Simulation summary

Zn3TeS2 (Cc, no. 9) by HSE06 → calculated VBM–CBM gap 2.6 eV
LaFCl2 (R3m, no. 160), +1.5% strain along [1-100], no Poisson relaxation by HSE06+BSE (remark: doubtful) → lowest direct exciton binding energy 1.425 eV, optical gap (lowest bright exciton) 4.698 eV, refractive index at 589 nm including excitonic effects 1.867